Simulation summary

Compound & Symmetry & Functional & Result \\
\hline
Mn$_2$Fe$_5$Pt & Amm2, #38 & PET-OMat-S (machine-learned potential) & unit cell volume (16 atoms) 192.5 Å³ \\
CuRhAl$_2$ & P4/mmm, #123 & MACE-MPA-0 (machine-learned potential) & unit cell volume 53.37 Å³; number of formula units Z 1; volume per atom 13.34 Å³ \\
W$_3$TaSe$_6$Te$_2$ & P$\bar{6}$m2, #187 & rev-vdW-DF2 & unit cell volume 264.1 Å³; number of formula units Z 1 \\
Fe3Al2Si & P-3m1 & WC & unit cell volume (Z = 1) 66.69 Å³ \\
LuY17Ir6O36 & P1 & r²SCANh & unit cell volume (Z = 1) 815.4 Å³ \\
Zn3InAlO6 & R3m & SevenNet-0 (machine-learned potential) & unit cell volume (hexagonal axes, Z = 3) 407.7 Å³ \\
defect chalcopyrite CdGa$_2$S$_4$ & - & PBE & unit cell volume 329.5 Å³; number of formula units Z 2; volume per atom 23.53 Å³ \\
Y4BiAs3 & Pm-3m & PBEsol & unit cell volume 203.7 Å³; number of formula units Z 1; volume per atom 25.46 Å³ \\
half-Heusler ZrPtSn & - & PBEsol & unit cell volume (Z = 4) 254.3 Å³; volume per atom 21.19 Å³ \\
Sc$_3$IrO$_6$ & R$\bar{3}$, #148 & r2SCAN & unit cell volume (hexagonal axes) 702.6 Å³; number of formula units Z 6; volume per atom 11.71 Å³ \\
Sc$_3$InAlN$_5$ & Imm2, #44 & HSE06 & unit cell volume 219.6 Å³; number of formula units Z 2 \\
Sr$_3$OI$_4$ & P$\bar{1}$, #2 & r²SCAN+rVV10 & unit cell volume (16 atoms) 552.5 Å³ \\